| compound | symmetry | functional | result |
|---|---|---|---|
| sodium plutonium bromide NaPuBr6 | R-3 | r2SCAN+rVV10 shifted to the HSE06 gap | ordinary refractive index at 589 nm 2.09; refractive index along the c axis at 589 nm 1.85 |
| BaHf(AsO4)2 | C2/m | r2SCAN shifted to the HSE06 gap | refractive index n along [010] at λ = 589 nm 1.72; refractive index at 589 nm in a direction 7° from the a axis 1.74; 589 nm index of refraction with vibration direction nearly normal to (001) 1.77 |
| yttrium tin iodide Y2SnI2 | R-3m | r2SCAN+rVV10 shifted to the HSE06 gap | ordinary refractive index at 589 nm 1.53; refractive index along the c axis at 589 nm 3.38 |
| C12H19NO2 | Cc | r2SCAN+rVV10 shifted to the HSE06 gap | index of refraction at 589 nm for light polarized 49° from the c-axis 1.64; refractive index n along [010] at λ = 589 nm 1.66; refractive index at 589 nm in a direction 12° from the a axis 1.72 |
| LiBa2AlO4 | P21/m | r2SCAN shifted to the HSE06 gap | refractive index n along [010] at λ = 589 nm 1.82; index of refraction at 589 nm for light polarized 47° from the c-axis 1.84; refractive index at 589 nm in a direction 26° from the a axis 1.86 |
| cesium thallium uranium chloride CsTl2UCl6 | R3 | r2SCAN+U shifted to the HSE06 gap | ordinary refractive index at 589 nm 1.82; refractive index along the c axis at 589 nm 1.80 |
| barium cerium cadmium sulfide Ba2CeCdS5 | Cmc21 | r2SCAN+rVV10 shifted to the HSE06 gap | index of refraction for a-polarized light (589 nm) 2.69; refractive index n along [010] at λ = 589 nm 2.70; refractive index along the c axis at 589 nm 2.51 |
| K2TlAsF6 | P1 | r2SCAN shifted to the HSE06 gap | refractive index at 589 nm in a direction 52° from the a axis 1.58; index of refraction at 589 nm for light polarized 9° from the c-axis 1.64; refractive index at 589 nm in a direction 28° from the b axis 1.65 |
| sodium tantalum nitride NaTaN2 | R-3m | r2SCAN shifted to the HSE06 gap | ordinary refractive index at 589 nm 3.20; refractive index along the c axis at 589 nm 2.43 |
| Na2(NH3)H2 | Cm | r2SCAN+rVV10 shifted to the HSE06 gap | index of refraction at 589 nm for light polarized 4° from the c-axis 1.56; refractive index n along [010] at λ = 589 nm 1.59; index of refraction at 589 nm approximately perpendicular to the bc-plane 1.63 |
| In3UBr2Cl6 | C2/m | r2SCAN+U shifted to the HSE06 gap | index of refraction at 589 nm for light polarized 30° from the c-axis 1.94; refractive index n along [010] at λ = 589 nm 2.13; refractive index at 589 nm in a direction 26° from the a axis 2.35 |
| C11H14N2O2 | C2/c | r2SCAN+rVV10 shifted to the HSE06 gap | refractive index at 589 nm in a direction 19° from the a axis 1.60; refractive index n along [010] at λ = 589 nm 1.60; index of refraction at 589 nm for light polarized 13° from the c-axis 1.75 |
| FrPH2 | Pmmn | r2SCAN+rVV10 shifted to the HSE06 gap | index of refraction for a-polarized light (589 nm) 1.84; refractive index n along [010] at λ = 589 nm 2.03; refractive index along the c axis at 589 nm 1.85 |
| Ba3CuSb2O9 | C2/m | r2SCAN shifted to the HSE06 gap | refractive index n along [010] at λ = 589 nm 2.22; index of refraction at 589 nm for light polarized 4° from the c-axis 2.23; index of refraction at 589 nm approximately perpendicular to the bc-plane 2.32 |
| calcium tin telluride Ca2SnTe3 | Immm | r2SCAN+rVV10 shifted to the HSE06 gap | index of refraction for a-polarized light (589 nm) 3.48; refractive index n along [010] at λ = 589 nm 2.01; refractive index along the c axis at 589 nm 3.41 |
| BaInP | P3m1 | r2SCAN+rVV10 shifted to the HSE06 gap | ordinary refractive index at 589 nm 4.19; refractive index along the c axis at 589 nm 3.62 |
| potassium erbium bismuth telluride K2ErBiTe4 | P2/m | r2SCAN+rVV10 shifted to the HSE06 gap | 589 nm index of refraction with vibration direction nearly normal to (001) 3.00; refractive index at 589 nm in a direction 4° from the a axis 3.63; refractive index n along [010] at λ = 589 nm 3.69 |
| Na2BiInS4 | P2/m | r2SCAN shifted to the HSE06 gap | 589 nm index of refraction with vibration direction nearly normal to (001) 2.67; refractive index n along [010] at λ = 589 nm 2.91; refractive index at 589 nm in a direction 3° from the a axis 2.96 |
| lithium gold selenide Li3AuSe2 | Ibam | r2SCAN shifted to the HSE06 gap | index of refraction for a-polarized light (589 nm) 2.56; refractive index n along [010] at λ = 589 nm 2.52; refractive index along the c axis at 589 nm 2.46 |
| InSeCl | P21/c | r2SCAN+rVV10 shifted to the HSE06 gap | refractive index at 589 nm in a direction 9° from the a axis 2.36; 589 nm index of refraction with vibration direction nearly normal to (001) 2.43; refractive index n along [010] at λ = 589 nm 2.46 |
| WP3O9 | Cc | r2SCAN+U shifted to the HSE06 gap | refractive index n along [010] at λ = 589 nm 1.68; index of refraction at 589 nm for light polarized 58° from the c-axis 1.69; refractive index at 589 nm in a direction 21° from the a axis 1.70 |
| C14H28CdN2O12S2 | P-1 | r2SCAN+rVV10 shifted to the HSE06 gap | index of refraction at 589 nm for light polarized 48° from the c-axis 1.53; refractive index at 589 nm in a direction 15° from the a axis 1.71; index of refraction at 589 nm for light polarized 47° from the c-axis 1.72 |
| C18H8F2S2 | P21/c | r2SCAN+rVV10 shifted to the HSE06 gap | refractive index n along [010] at λ = 589 nm 1.84; refractive index at 589 nm in a direction 22° from the a axis 2.19; index of refraction at 589 nm for light polarized 24° from the c-axis 2.42 |
| cesium rubidium potassium bromide Cs3RbK4Br8 | R-3m | r2SCAN+rVV10 shifted to the HSE06 gap | ordinary refractive index at 589 nm 1.64; refractive index along the c axis at 589 nm 1.65 |